Computed values

Calculations on CdO6P2Zn (R3, rhombohedral) with PBE+D3(BJ) yield a volume of the unit cell (hexagonal axes) of 448.7 Å³, a number of atoms in the cell of 30 and a volume per atom of 14.96 Å³.
Calculations on MnO2Ra (Cmcm, orthorhombic) with r²SCAN+rVV10 yield a unit cell volume of 277.4 Å³ and a number of formula units Z of 4.
With SevenNet-l3i5+D3(BJ) (machine-learned potential), we obtain for NaO10Ta3Zn2 (P4/mmm, tetragonal) a cell volume (Z = 1) of 225.9 Å³.
With r²SCAN, we obtain for F3Li4PZn (Cmcm, orthorhombic) a unit cell volume (Z = 4) of 393.1 Å³ and a volume per atom of 10.92 Å³.
With r²SCAN, we obtain for Pd2Ag2Al (I4/mmm) a cell volume V of 155.1 Å³, a number of atoms in the cell of 10 and a volume per atom of 15.51 Å³.
Calculations on Au2Mg8Rh (C2/m, monoclinic) with r²SCAN yield a volume of the conventional unit cell of 417.8 Å³ and a number of formula units Z of 2.
With GGA-PBEsol, we obtain for BeMg2Te5Zn2 (R3m, rhombohedral) a volume of the unit cell (hexagonal axes, 30 atoms) of 862.0 Å³.
Calculations on Ga6LaPt (P4/mmm, tetragonal) with r²SCAN yield a cell volume V of 152.1 Å³ and a number of formula units Z of 1.